Calculated properties

1. Sr2ZnMoO6 in P2_1/c: r2SCAN density 5.78 g/cm³, energy above competing phases 2 meV/atom, cohesive energy 5.37 eV/atom
2. amorphous Hf88Ti12 oxide: r2SCAN+rVV10 (remark: a learned potential made the glass) density 8.94 g/cm³
3. TaPd2Pt in I4/mmm: LDA density 16.56 g/cm³, energy above competing phases 23 meV/atom, states at Fermi level 0.38 per eV per atom
4. glassy As0.18Te0.52S0.3: r2SCAN+rVV10 (remark: a learned potential made the glass) density 4.700 g/cm³, Young's modulus 17.729 GPa, mean coordination 2.267, mean bond length 2.552 Å, formation energy 0.056 eV/atom
5. Hf2Si3 in P2/m: r2SCAN density 8.23 g/cm³, cohesive energy 5.83 eV/atom, states at Fermi level 0.38 per eV per atom
6. vacancy-ordered double perovskite Rb2SnCl6 in Fm-3m: r2SCAN density 3.163 g/cm³, mean distance to the nearest neighbour 2.704 Å, lattice constant a 10.18 Å, mean distance from the Sn site to its 6 nearest neighbours 2.448 Å [experimental value: a = 10.12 Å (K2PtCl6 type (J11))]
7. CuMgO2 in Cmmm: r2SCAN+U density 5.28 g/cm³, energy above competing phases 42 meV/atom
8. BiBr2F in Immm: r2SCAN+D4 density 5.35 g/cm³, energy above competing phases 51 meV/atom
9. Mg2Co3Ni9P7 in P-6: r2SCAN density 6.57 g/cm³, energy above competing phases 14 meV/atom, cohesive energy 4.51 eV/atom, states at Fermi level 0.52 per eV per atom
10. ThCr2Si2-type CeNi2As2: r2SCAN density 8.09 g/cm³
11. Sr2CdSi in Amm2: r2SCAN density 4.114 g/cm³, mean distance to the nearest neighbour 3.051 Å, lattice constant a 4.550 Å, lattice constant b 4.725 Å, lattice constant c 11.86 Å, mean distance from Cd to its 2 nearest neighbours 2.728 Å
12. Mn3P in Cmcm: r2SCAN (remark: not the ground state) density 6.235 g/cm³, mean distance to the nearest neighbour 2.385 Å, lattice constant a 3.544 Å, lattice constant b 16.26 Å, lattice constant c 3.620 Å, mean distance from the P site to its 9 nearest neighbours 2.485 Å [experimental value: Mn3P (I-4): density 6.698 g/cm³ (X-ray)]
13. glassy Ta0.5Ti0.3Bi0.2O2.15: r2SCAN+rVV10 (remark: a learned potential made the glass) density 7.15 g/cm³
14. Cu4HfO4 in Pcca: r2SCAN density 7.21 g/cm³, energy above competing phases 79 meV/atom, cohesive energy 5.23 eV/atom
15. VTeS2 in P2/m: r2SCAN+rVV10 density 4.51 g/cm³
16. glassy In0.81Ge0.1Mg0.09O1.5: r2SCAN+rVV10 (remark: a learned potential made the glass) density 6.439 g/cm³, Young's modulus 107.658 GPa, mean coordination of the cations 5.451, mean bond length 2.123 Å, formation energy -1.869 eV/atom
17. Sc3WN5 in I-4m2: r2SCAN density 5.72 g/cm³, cohesive energy 6.28 eV/atom, states at Fermi level 0.25 per eV per atom
18. glassy silicon zirconium boron oxynitride (Zr/(Si+Zr+B) = 0.12, B/(Si+Zr+B) = 0.07, N/(N+O) = 0.06): r2SCAN+rVV10 (remark: a learned potential made the glass) density 2.552 g/cm³, Young's modulus 73.255 GPa, mean coordination of the cations 4.039, mean bond length 1.675 Å, formation energy -2.878 eV/atom
19. Ni3ScO6 in R-3: r2SCAN density 5.64 g/cm³, energy above competing phases 116 meV/atom, cohesive energy 5.13 eV/atom
20. Ta4GeP3 in C2: r2SCAN density 11.40 g/cm³, mean distance to the nearest neighbour 2.532 Å, lattice constant a 4.759 Å, lattice constant b 11.44 Å, lattice constant c 4.760 Å, β of the conventional cell 91.14 °
21. glassy hafnium zirconium oxynitride (Zr/(Hf+Zr) = 0.09, N/(N+O) = 0.35): r2SCAN+rVV10 (remark: a learned potential made the glass) density 9.595 g/cm³, Young's modulus 166.239 GPa, mean coordination of the cations 6.095, mean bond length 2.132 Å, formation energy -2.981 eV/atom
22. amorphous Ge54Ti40Hf6 oxide: r2SCAN+rVV10 (remark: a learned potential made the glass) density 4.081 g/cm³, Young's modulus 66.973 GPa, mean coordination of the cations 4.630, mean bond length 1.835 Å, formation energy -2.446 eV/atom
23. Ag2NiSnS4 in I-4: PBEsol density 5.116 g/cm³, mean distance to the nearest neighbour 2.290 Å, lattice constant a 5.591 Å, lattice constant c 10.83 Å, mean distance from the Ni site to its 4 nearest neighbours 2.179 Å
24. Ti6PbTe in Pm-3: r2SCAN+rVV10 density 7.17 g/cm³, energy above competing phases 27 meV/atom, cohesive energy 4.65 eV/atom, states at Fermi level 0.70 per eV per atom